HSE06 predicts that PbCd$_2$S$_3$ (Imm2) has a calculated electronic band gap of 2.53 eV.
r2SCAN gives Ga$_2$Al$_3$O$_8$ (C2/m) an average on-site IFC (Ga) of 300 N/m, an average on-site IFC (Al) of 270 N/m and an average on-site IFC (O) of 263 N/m.